{"compound": "CaMg₂Bi₂", "space_group": "P3̄m1, No. 164", "system": "substitutional Li on the Ca site, optimal growth conditions for forming the defect", "method": "r²SCAN+rVV10 with HSE06 band edges", "formation energy with Fermi level at valence band top (charge 0) [eV]": 0.43, "formation energy with Fermi level at valence band top (charge -1) [eV]": 0.45}